Calculated properties

Calculations on Ni$_2$Pd$_7$Te (C2/m) with r²SCAN yield a unit cell volume of 299.0 Å³ and a number of atoms in the cell of 20.

With r²SCAN, we obtain for BaGa2As2O7 (R32) a unit cell volume (hexagonal axes, Z = 3) of 622.4 Å³.

With r²SCAN, we obtain for Cu$_2$B$_2$Se$_3$S (C2) a unit cell volume (16 atoms) of 258.2 Å³.

With LDA, we obtain for MnAl$_3$ (Pm-3m) a unit cell volume of 53.86 Å³ and a number of atoms in the cell of 4.

Calculations on CuGaMo$_2$O$_8$ (P2/c) with r²SCAN yield a unit cell volume (24 atoms) of 255.1 Å³ and a volume per atom of 10.63 Å³.

Calculations on AuGa$_3$O$_6$ (P2/m) with HSE06 yield a unit cell volume (10 atoms) of 128.9 Å³.

Calculations on Ge$_3$Hf$_3$N$_8$ (P-6) with PET-OMAD-S+D3(BJ) (machine-learned potential) yield a unit cell volume (14 atoms) of 199.9 Å³.

Calculations on Ti2ZnN (C2/m) with r²SCAN yield a unit cell volume of 103.3 Å³ and a number of atoms in the cell of 8.